First-principles data

Compound; Space group; measured; Method; Result
lutetium pyrogermanate; C2/m; -; HSE06, of the electrons alone, at long wavelengths; "n_max − n_min 0.036; refractive index (RI) 1.778"
Sn₂MoO₆; P4₂/mnm; -; HSEsol, of the electrons alone, at long wavelengths; "n_max − n_min 0.142; refractive index (RI) 2.171"
hawleyite (cadmium sulphide); -; "refractive index = 2.5 (hawleyite, at 589 nm); CdS (P63mc): size of the birefringence = 0.03 (single crystal)"; r2SCAN, of the electrons alone, at long wavelengths; "n_max − n_min 0.000; refractive index (RI) 2.344"
Ag₂CdSiSe₄; I4̄2m; -; r2SCANh, of the electrons alone, at long wavelengths; "n_max − n_min 0.019; refractive index (RI) 2.558"
gadolinium aluminate perovskite; -; -; HSE06, on the structure from r2SCAN+U, of the electrons alone, at long wavelengths; n_max − n_min 0.029
BiAuO₂; P2₁/m; -; r2SCAN, of the electrons alone, at long wavelengths; "n_max − n_min 0.185; refractive index (RI) 2.588"
sodium niobium oxide; Pc; -; r2SCAN, of the electrons alone, at long wavelengths; "n_max − n_min 0.080; refractive index (RI) 2.204"
TiPoO₄; P2/c; -; r2SCANh, of the electrons alone, at long wavelengths; "n_max − n_min 0.167; refractive index (RI) 2.578"